Computed values

## antifluorite lithium oxide, [001]–[110] shear strain: +2.25%
r²SCAN results
computed lowest direct band-gap energy E_dir: 6.098 eV

## PbTiO3 (space group P4mm), +3% biaxial strain in the (001) plane, other dimensions held
r2SCAN0 results
computed bandgap: 4.05 eV

## Li2ScZrN3 (space group R3m)
r²SCAN results
formation energy per atom: -1.54 eV/atom

## zinc-blende CdTe (space group F-43m), +1% biaxial strain in the (001) plane, other dimensions held
PBE+SOC results
effective mass of electrons: 0.04 m_0
measured: unstrained CdTe (F-43m): electron mass = 0.092 m_e (bare mass, polaron effect removed, cyclotron resonance)